## hexagonal CaMgAu [P-62m]
r²SCAN results
nearest neighbours (Mg–Au): 2.83 Å
nearest neighbours (Ca–Au): 3.09 Å

## tetragonal Mg2Cu [I4/mcm]
r²SCAN results
nearest neighbours (Cu–Cu): 2.60 Å
nearest neighbours (Mg–Cu): 2.71 Å